First-principles data

DFT-r2SCAN gives Sc$_2$PO in R$\bar{3}$m a 3d orbital population per Sc atom (occupied states) of 1.8, a band center ε_3d − E$_F$ of occupied Sc states of -3.56 eV, a 3p orbital population per P atom (occupied states) of 4.0, a band center ε_3p − E$_F$ of occupied P states of -3.61 eV, a 2p orbital population per O atom (occupied states) of 5.0 and a band center ε_2p − E$_F$ of occupied O states of -6.21 eV.

r2SCAN+U predicts that BaFe$_3$(PO$_4$)$_3$ in Imma has a 2p orbital population per O atom (occupied states) of 5.1 and a DOS-weighted average of E − E$_{VBM}$ over occupied O 2p states of -4.69 eV.

r2SCAN+rVV10 gives Sr2LaGaSe5 in Cmc21 a 5d orbital population per La atom (occupied states) of 1.8, a 4f orbital population per La atom (occupied states) of 0.2, a DOS-weighted average of E − E$_{VBM}$ over occupied La 4f states of -0.94 eV, a 4s orbital population per Ga atom (occupied states) of 1.0, a DOS-weighted average of E − E$_{VBM}$ over occupied Ga 4s states of -6.83 eV and a 4p orbital population per Ga atom (occupied states) of 1.8.

DFT-r2SCAN gives Ti6Co2Ni in Fmmm a 3d orbital population per Ti atom (occupied states) of 3.0, a band center ε_3d − E$_F$ of occupied Ti states of -1.52 eV, a 3d orbital population per Co atom (occupied states) of 7.8, a band center ε_3d − E$_F$ of occupied Co states of -2.41 eV, a 3d orbital population per Ni atom (occupied states) of 8.8 and a band center ε_3d − E$_F$ of occupied Ni states of -2.65 eV.

DFT-r2SCAN predicts that CePtGa in Pnma has a 4s orbital population per Ga atom (occupied states) of 1.2, a band center ε_4s − E$_F$ of occupied Ga states of -6.47 eV, a 4p orbital population per Ga atom (occupied states) of 2.0 and a band center ε_4p − E$_F$ of occupied Ga states of -2.66 eV.

DFT-r2SCAN predicts that TiFe2Ni in P4/mmm has a 3d orbital population per Ti atom (occupied states) of 3.0, a band center ε_3d − E$_F$ of occupied Ti states of -2.44 eV, a 3d orbital population per Fe atom (occupied states) of 6.8, a band center ε_3d − E$_F$ of occupied Fe states of -2.56 eV, a 3d orbital population per Ni atom (occupied states) of 8.8 and a band center ε_3d − E$_F$ of occupied Ni states of -2.35 eV.

r2SCAN+U gives Cs$_4$NaNp$_3$O$_{12}$ in I4/mmm a 2p orbital population per O atom (occupied states) of 4.6 and a DOS-weighted average of E − E$_{VBM}$ over occupied O 2p states of -2.00 eV.

r2SCAN+rVV10 gives C$_{10}$H$_{12}$MnN$_6$O$_2$Se$_2$ in P2$_1$/c a 3d orbital population per Mn atom (occupied states) of 5.2, a DOS-weighted average of E − E$_{VBM}$ over occupied Mn 3d states of -1.71 eV, a 2p orbital population per C atom (occupied states) of 2.4, a DOS-weighted average of E − E$_{VBM}$ over occupied C 2p states of -6.07 eV, a 2p orbital population per O atom (occupied states) of 5.1 and a DOS-weighted average of E − E$_{VBM}$ over occupied O 2p states of -5.80 eV.

DFT-r2SCAN predicts that Sc$_2$ZnGa$_8$ in P4/mmm has a 3d orbital population per Sc atom (occupied states) of 2.1, a band center ε_3d − E$_F$ of occupied Sc states of -2.39 eV, a 3d orbital population per Zn atom (occupied states) of 9.9, a band center ε_3d − E$_F$ of occupied Zn states of -8.36 eV, a 4s orbital population per Ga atom (occupied states) of 1.2 and a band center ε_4s − E$_F$ of occupied Ga states of -6.37 eV.

DFT-r2SCAN predicts that Sc$_2$Ni$_5$B$_4$ in C2 has a 3d orbital population per Sc atom (occupied states) of 1.8, a band center ε_3d − E$_F$ of occupied Sc states of -2.68 eV, a 3d orbital population per Ni atom (occupied states) of 8.7, a band center ε_3d − E$_F$ of occupied Ni states of -2.73 eV, a 2p orbital population per B atom (occupied states) of 2.8 and a band center ε_2p − E$_F$ of occupied B states of -4.37 eV.

DFT-r2SCAN gives La$_2$Pd$_2$Al in P4/mbm a 5d orbital population per La atom (occupied states) of 2.1, a band center ε_5d − E$_F$ of occupied La states of -2.34 eV, a 4f orbital population per La atom (occupied states) of 0.2, a band center ε_4f − E$_F$ of occupied La states of -2.09 eV, a 4d orbital population per Pd atom (occupied states) of 9.2 and a band center ε_4d − E$_F$ of occupied Pd states of -3.45 eV.

r2SCAN+rVV10 predicts that Sr$_4$InSnN$_2$ in Amm2 has a 5p orbital population per Sn atom (occupied states) of 3.1, a band center ε_5p − E$_F$ of occupied Sn states of -1.72 eV, a 2p orbital population per N atom (occupied states) of 4.8 and a band center ε_2p − E$_F$ of occupied N states of -0.94 eV.